First-principles data

- CaCu2O3 in Pmmn, Si substituting for O (3-fold site), 1 in 24: r2SCAN mean distance between the dopant and its 3 nearest neighbours 1.649 Å, relative variation of the volume per atom 5.633 %